Formula, Space group, Functional, Result
Ca3Pt7Al2, No. 166, r2SCAN meta-GGA, ħω_p 2.98 eV; Fermi-surface rms average of v_F 4.07 ×10⁵ m/s; λ × ρ_0 24.5 ×10⁻¹⁶ Ω m²; smallest principal plasma frequency 2.80 eV; max. plasma freq. 3.30 eV; ρλ product along the best axis 20.1 ×10⁻¹⁶ Ω m²
AgZn3InS5, No. 1, Boltzmann equation in r2SCAN, "fraction of the phonon thermal conductivity carried by interband tunneling at 300 K (r2SCAN BTE) 3.99 %; ratio of maximum to minimum directional lattice thermal conductivity at 300 K from the Boltzmann transport equation with the r2SCAN functional 1.20; minimum principal component of κ_ph(300 K) from the BTE at the r²SCAN level 3.54 W/(m·K); r2SCAN BTE mode-averaged phonon linewidth normalized by frequency at 300 K 1.80 %; r2SCAN BTE lattice thermal conductivity at 300 K, averaged over x, y and z 3.82 W/(m·K)"